[DFT-r2SCAN] Ni2TiMg3 (space group Fd-3m): median phonon energy weighted by contribution to the resistivity at 77 K = 20 meV
[DFT-r2SCAN] SnRhTb (space group P-62m): median phonon energy weighted by contribution to the resistivity at 77 K = 3.1 meV